Computed values

Q: What does HISS give for CoNi2Ga [P4/mmm] (remark: doubtful: the cell isn't fully relaxed)?
A: The volume of the unit cell (Z = 1) is 46.89 Å³.

Task: estimate the r2SCAN meta-GGA result for Li6CdGe3Te2Se4S4 [Pc].
Answer: volume of the unit cell 963.6 Å³ and number of atoms in the cell 40

Q: What does PET-OMAD-S (machine-learned potential) give for NbRh3 [Pm-3m]?
A: The volume of the unit cell (4 atoms) is 56.79 Å³ and the volume per atom is 14.20 Å³.

Task: estimate the optB86b-vdW result for MnZn [Pm-3m].
Answer: volume of the unit cell (2 atoms) 25.96 Å³

Q: What does HSE06 hybrid DFT give for LaAu2Pb2 [I4/mmm]?
A: The volume of the unit cell (Z = 2) is 266.6 Å³.

Q: What does HSE06 hybrid DFT give for Tl2Ta4O11 [C2/c]?
A: The volume of the unit cell (68 atoms) is 860.9 Å³ and the volume per atom is 12.66 Å³.

Q: What does r2SCAN meta-GGA give for Pb2Bi2AsPO10 [P1]?
A: The volume of the unit cell is 251.5 Å³ and the number of formula units Z is 1.

Task: estimate the PET-OMAD-S (machine-learned potential) result for InAl5As6 [R3].
Answer: volume of the unit cell (hexagonal axes) 852.3 Å³ and number of formula units Z 3

Q: What does PET-OMat-S (machine-learned potential) give for TiVW2N2 [C2]?
A: The volume of the unit cell is 143.0 Å³ and the number of formula units Z is 2.

Task: estimate the SCAN result for HfTe [P63mc].
Answer: volume of the unit cell 107.3 Å³, number of atoms in the cell 4 and volume per atom 26.82 Å³

Task: estimate the DFT (PBEsol) result for TiFeB [Pnma].
Answer: volume of the unit cell 121.9 Å³ and number of formula units Z 4

Q: What does HSE06 hybrid DFT give for Ga2NbO5 [P-1]?
A: The volume of the unit cell is 741.8 Å³ and the number of atoms in the cell is 64.